Calculated properties

| Compound | Symmetry | System | Theory | Result |
|---|---|---|---|---|
| Zr3Nb2Ge3 | P63/mcm | - | G0W0 from r2SCAN | lifetime of electrons at 2 eV by G0W0 6.3 fs; inelastic mean free path of electrons at 2 eV by G0W0 1.8 nm; inelastic mean free path of electrons at 5 eV by G0W0 0.5 nm; lifetime of holes at 2 eV by G0W0 7.2 fs; inelastic mean free path of holes at 2 eV by G0W0 1.4 nm |
| MgB | R-3m | - | G0W0 from r2SCAN | lifetime of electrons at 2 eV by G0W0 7.9 fs; inelastic mean free path of electrons at 2 eV by G0W0 9.1 nm; inelastic mean free path of electrons at 5 eV by G0W0 2.2 nm; lifetime of holes at 2 eV by G0W0 5.4 fs; inelastic mean free path of holes at 2 eV by G0W0 4.7 nm |
| Mo2P | P-62m | start: r²SCAN | G0W0 from r2SCAN | lifetime of electrons at 2 eV by G0W0 4.2 fs; inelastic mean free path of electrons at 2 eV by G0W0 0.7 nm; lifetime of holes at 2 eV by G0W0 7.1 fs; inelastic mean free path of holes at 2 eV by G0W0 1.5 nm; inelastic mean free path of electrons at 5 eV by G0W0 0.4 nm |
| LiZr4S7 | R3m | start: r²SCAN | G0W0 from r2SCAN | lifetime of electrons at 2 eV by G0W0 3.0 fs; inelastic mean free path of electrons at 2 eV by G0W0 0.9 nm; lifetime of holes at 2 eV by G0W0 15.7 fs; inelastic mean free path of holes at 2 eV by G0W0 4.7 nm; inelastic mean free path of electrons at 5 eV by G0W0 0.5 nm |
| In6Sn5 | I4/mmm | start: r²SCAN | G0W0 from r2SCAN | lifetime of electrons at 2 eV by G0W0 11.1 fs; inelastic mean free path of electrons at 2 eV by G0W0 13.5 nm; lifetime of holes at 2 eV by G0W0 7.8 fs; inelastic mean free path of holes at 2 eV by G0W0 7.4 nm; inelastic mean free path of electrons at 5 eV by G0W0 2.6 nm |
| Y2GeS | R-3m | - | G0W0 from r2SCAN | lifetime of electrons at 2 eV by G0W0 8.8 fs; inelastic mean free path of electrons at 2 eV by G0W0 6.4 nm; inelastic mean free path of electrons at 5 eV by G0W0 1.0 nm; lifetime of holes at 2 eV by G0W0 2.3 fs; inelastic mean free path of holes at 2 eV by G0W0 0.6 nm |
| CsTl4Sb2 | R-3m | start: r²SCAN | G0W0 from r2SCAN | lifetime of electrons at 2 eV by G0W0 6.3 fs; inelastic mean free path of electrons at 2 eV by G0W0 4.5 nm; lifetime of holes at 2 eV by G0W0 3.5 fs; inelastic mean free path of holes at 2 eV by G0W0 1.4 nm; inelastic mean free path of electrons at 5 eV by G0W0 1.14 nm |
| scandium polonide (ScPo) | P63/mmc | - | G0W0 from r2SCAN | lifetime of electrons at 2 eV by G0W0 1.2 fs; inelastic mean free path of electrons at 2 eV by G0W0 0.4 nm; inelastic mean free path of electrons at 5 eV by G0W0 0.6 nm; lifetime of holes at 2 eV by G0W0 13.3 fs; inelastic mean free path of holes at 2 eV by G0W0 6.7 nm |